First-principles data

Compound, Space group, Case, Theory, Result
Ga2YN3, P3m1, -, PBEsol, lowest zone-centre optic mode frequency (negative when imaginary) 62.08 cm⁻¹; average ε_∞ 7.232; orientationally averaged refractive index in the long-wavelength limit 2.689
ordered Cd0.5Zn0.5S, P-4m2, pressure: 0.5 GPa, PBEsol, lowest zone-centre optic mode frequency (negative when imaginary) 60.87 cm⁻¹; mean phonon thermal conductivity κ_ph at a temperature of 300 K 14.20 W/m·K; lattice thermal conductivity κ_⊥ (normal to c) at 300 K 14.58 W/m·K; c-axis lattice thermal conductivity at 300 K 13.44 W/m·K; orientation-averaged phonon thermal conductivity at 300 K for isotopically pure material 15.17 W/m·K
zinc-blende GaAs, F-43m, "+2.4% uniaxial strain along [110], other dimensions held", LDA, lowest zone-centre optic mode frequency (negative when imaginary) 260.1 cm⁻¹
TiTa2NbC4, I-4m2, -, PBEsol, lowest zone-centre optic mode frequency (negative when imaginary) 154.6 cm⁻¹; basal-plane resistivity due to electron-phonon scattering at 300 K 16.08 μΩ cm; c-axis resistivity due to electron-phonon scattering at 300 K 19.17 μΩ cm; dimensionless electron–phonon coupling λ_el-ph 0.630; 300 K electron mean free path 5.210 nm